DFT results

HSEsol predicts that Cl₃In (space group C2/m) has a V/N of 28.7 Å³/atom.
r²SCAN+rVV10 gives As₂BaSn (space group I4̄2d) a V/N of 31.1 Å³/atom.
PET-MAD-S 1.6 (machine-learned potential) gives Au₂GaY₃ (space group P4/mmm) a V/N of 23.1 Å³/atom.
rVV10 gives hcp Ar (space group P63/mmc) (at 4 GPa) a V/N of 25.5 Å³/atom.